{"formula": "In₂GaAlAs₄", "sg": "R3m", "xc": "PBEsol", "mean atomic volume [Å³/atom]": 25.4}